monoclinic Sr3Cu3(PO4)4 (space group No. 15) by r2SCAN+U -> mean Bader basin volume (Sr) 17.2 Å³, mean Bader basin volume (Cu) 10.3 Å³, mean Bader basin volume (P) 2.8 Å³, mean Bader basin volume (O) 15.5 Å³
RbAgThSe3 (space group Cmcm) by r2SCAN+rVV10 -> mean Bader basin volume (Rb) 27.9 Å³, mean Bader basin volume (Ag) 21.2 Å³, mean Bader basin volume (Th) 21.7 Å³, mean Bader basin volume (Se) 35.3 Å³
monoclinic Y2GeS5 (space group No. 14) by r²SCAN -> mean Bader basin volume (Y) 14.8 Å³, mean Bader basin volume (Ge) 12.3 Å³, mean Bader basin volume (S) 26.0 Å³
tetragonal ytterbium cobalt silicide YbCo2Si2 (space group No. 139) by r²SCAN -> mean Bader basin volume (Yb) 14.2 Å³, mean Bader basin volume (Co) 13.7 Å³, mean Bader basin volume (Si) 14.8 Å³
trigonal Ir-Pd-Zn compound Ir2PdZn6 (space group No. 162) by r²SCAN -> mean Bader basin volume (Ir) 19.1 Å³, mean Bader basin volume (Pd) 17.1 Å³, mean Bader basin volume (Zn) 11.3 Å³
C30H16Cl2CuN4O4 (space group P-1) by r2SCAN+rVV10 -> mean Bader basin volume (N) 11.8 Å³, mean Bader basin volume (H) 6.2 Å³, mean Bader basin volume (Cu) 11.0 Å³, mean Bader basin volume (C) 9.4 Å³, mean Bader basin volume (O) 17.8 Å³, mean Bader basin volume (Cl) 31.9 Å³
monoclinic Rb2PbCl4F2 (space group No. 12) by r2SCAN+rVV10 -> mean Bader basin volume (Rb) 26.8 Å³, mean Bader basin volume (Pb) 15.0 Å³, mean Bader basin volume (Cl) 30.6 Å³, mean Bader basin volume (F) 17.6 Å³
orthorhombic TaClF8 (space group No. 54) by r2SCAN+rVV10 -> mean Bader basin volume (Ta) 8.7 Å³, mean Bader basin volume (Cl) 13.7 Å³, mean Bader basin volume (F) 15.1 Å³